Q: What does r2SCAN+U give for Cu(IO3)2 [P21]?
A: The energy gain of the most stable altermagnetic configuration over the lowest non-altermagnetic one is -1.3 meV per magnetic atom.